Calculated properties

tantalum molybdenum selenide (TaMo3Se8) (Imm2, #44) by rev-vdW-DF2 => cell volume V 499.2 Å³, number of formula units Z 2
Au2SiSe3 (Cc, #9) by OFR2 => cell volume V 564.9 Å³, number of atoms in the cell 24
barium actinium plutonium oxide (BaAcPuO6) (P-31c, #163) by r2SCAN => cell volume (18 atoms) 332.8 Å³
Co4GeSi3 (R3, #146) by MACE-MPA-0+D3(BJ) (machine-learned potential) => cell volume V (hexagonal axes) 259.5 Å³, number of formula units Z 3
Pr-Zr-Ir compound PrZrIr (Pnma, #62) by r2SCAN => unit cell volume (Z = 4) 286.1 Å³
Cd-Ag compound Cd3Ag2 (P4/mmm, #123) by PET-OMat-S (machine-learned potential) => cell volume (Z = 2) 200.4 Å³, volume per atom 20.04 Å³
zirconium oxide (Zr3O) (P321, #150) by PBEsol => unit cell volume (36 atoms) 628.9 Å³
rubidium gadolinium oxide (RbGdO2) (R-3m, #166) by r2SCAN => unit cell volume (hexagonal axes, Z = 3) 212.5 Å³, volume per atom 17.71 Å³
BaBi2S3O3 (Cm) by HSE06 => cell volume (18 atoms) 393.9 Å³, volume per atom 21.89 Å³
Mn2Ni3Si3 (Cmcm) by r2SCAN => unit cell volume 372.5 Å³, number of formula units Z 4, volume per atom 11.64 Å³
Ga2InBAs3P (Cm, #8) by r²SCAN+SOC => cell volume 336.4 Å³, number of atoms in the cell 16
Ga4Rh2IrLa2Mg (I212121, #24) by PET-OMAD-S (machine-learned potential) => cell volume 763.8 Å³, number of formula units Z 4
BiSbS3 (C2/m) by PBE+D3(BJ) => unit cell volume (20 atoms) 487.0 Å³
strontium aluminum oxide (Sr3Al2O6) (I4/mmm, #139) by PET-OMAD-S+D3(BJ) (machine-learned potential) => unit cell volume (Z = 2) 273.7 Å³, volume per atom 12.44 Å³
SnSiS4 (F-43m, #216) by PBE => cell volume V (24 atoms) 1205 Å³
thallium gallium oxide (TlGaO2) (R-3m, #166) by r2SCAN => volume of the unit cell (hexagonal axes) 157.3 Å³, number of atoms in the cell 12, volume per atom 13.11 Å³
zirconium niobium oxide (ZrNbO4) (P4/mmm, #123) by PBEsol => unit cell volume 62.72 Å³, number of atoms in the cell 6
cobalt nickel silicide (Co2NiSi6) (P-3m1, #164) by r2SCAN => cell volume (9 atoms) 113.4 Å³
Al3BC (P63/mmc, #194) by r2SCAN => conventional cell volume 120.8 Å³, number of formula units Z 2, volume per atom 12.08 Å³
potassium lanthanum tin oxide (KLaSnO4) (P-421m, #113) by r2SCAN => volume of the unit cell (Z = 4) 434.0 Å³
SnCaN2O8 (C2/m, #12) by HSE06 => unit cell volume 266.7 Å³, number of atoms in the cell 24
sodium silver gallium oxide (NaAgGa2O4) (I-4, #82) by r²SCAN+rVV10 => volume of the conventional unit cell 209.1 Å³, number of atoms in the cell 16, volume per atom 13.07 Å³
In3NaP2Te2 (P-4m2, #115) by r2SCAN => cell volume 250.6 Å³, number of formula units Z 1
scandium telluride (Sc4Te3) (R-3m, #166) by r²SCAN+rVV10 => unit cell volume (hexagonal axes, 21 atoms) 540.4 Å³, volume per atom 25.74 Å³
CuSr2O2F2 (I4/mmm, #139) by HSE06 => conventional cell volume 201.7 Å³, number of atoms in the cell 14
Sn2SbCl (R-3m, #166) by PBE => cell volume V (hexagonal axes) 368.1 Å³, number of formula units Z 3, volume per atom 30.68 Å³
cesium telluride (CsTe4) (P21/c, #14) by HSE06 => unit cell volume 848.8 Å³, number of atoms in the cell 20
In2Ga6As7Sb (Cm, #8) by r2SCAN => volume of the unit cell 794.9 Å³, number of formula units Z 2
anatase (TiO2) by PBE => unit cell volume (Z = 4) 140.5 Å³
Ga4NP2Sb (P3m1) by HSE06 => unit cell volume (8 atoms) 159.3 Å³
Ni-Pd-Sn compound Ni2PdSn (P4/mmm, #123) by PET-OMat-S (machine-learned potential) => cell volume 56.66 Å³, number of formula units Z 1
Ba3YWAs5 (P-1) by r2SCAN => cell volume (20 atoms) 628.2 Å³